DFT results

Compound & Space group & Case & Theory & Substitution energy [eV] \\
\hline
AgInTe2 (silver indium ditelluride) & I-42d & indium-site antimony, 1 in 10 & r²SCAN & 1.78 \\